- Ti4SSe7 in P3m1: rVV10 unit-cell volume (12 atoms) 265.1 Å³